1. AlBNAs (#160), under biaxial strain of +2.4% in the (10-10) plane: DFT (PBEsol) wavenumber of the lowest-lying optical phonon at the Brillouin zone centre (negative if imaginary) 154.3 cm⁻¹